Calculated properties

compound & space group & system & functional & remark & result \\
\hline
CsSnPO4 & Pnma & - & r²SCAN & - & hull distance 0.0 meV/atom; crystal binding energy relative to isolated atoms 4.84 eV atom⁻¹; D$_{calc}$ 4.15 g cm⁻³; ΔH$_{f}$ (incl. SOC) -2.171 eV atom⁻¹ \\
Sr2CrNbO6 & C2/m & - & r2SCAN+U & - & F$_{vib}$(50 K) 62 meV/atom; F$_{vib}$(100 K) 60 meV/atom; F$_{vib}$(200 K) 50 meV/atom; F$_{vib}$(298 K) 32 meV/atom; F$_{vib}$(600 K) -59 meV/atom; F$_{vib}$(1000 K) -236 meV/atom \\
tetragonal Fe$_{4}$Nb$_{4}$Si$_{7}$ & No. 139 & - & r²SCAN & - & V/N 13.2 A^3/atom \\
monoclinic Rb$_{6}$H$_{5}$Cl & No. 12 & - & r2SCAN+rVV10 & - & F$_{vib}$(50 K) 50 meV/atom; F$_{vib}$(100 K) 43 meV/atom; F$_{vib}$(200 K) 21 meV/atom; F$_{vib}$(298 K) -10 meV/atom; F$_{vib}$(600 K) -143 meV/atom; F$_{vib}$(1000 K) -376 meV/atom \\
monoclinic Al$_{2}$GaCu$_{3}$Se$_{6}$ & No. 5 & point defect $\mathrm{V_{Ga}}$, defect formation energy minimized over growth conditions & r2SCAN with HSE06 band edges & further charges may be stable & formation energy at the VBM for charge state -2 3.52 eV; formation energy at the VBM for charge state -3 4.38 eV \\
TlV2S4 & Imm2 & - & r²SCAN & - & formation enthalpy -0.99 eV atom⁻¹ \\
tetragonal Zn$_{2}$OS & No. 122 & point defect $\mathrm{F_{S}}$ & HSE & - & transition level ε(+1/0) measured from the VBM 2.53 eV; transition level ε(+1/0) measured down from the CBM 0.03 eV \\
monoclinic CsO$_{2}$ & No. 12 & - & r²SCAN & - & distance between nearest oxygen atoms 1.33 Å; Cs–O nearest-neighbor distance 3.02 Å \\